First-principles data

At the PET-MAD-S 1.6 (machine-learned potential) level, ZnSiO3 ilmenite shows a volume of the conventional unit cell (hexagonal axes, 30 atoms) of 268.4 Å³. According to LDA, MgHgTe2 (space group Pmn21) has a cell volume of 265.5 Å³ and a number of formula units Z of 2.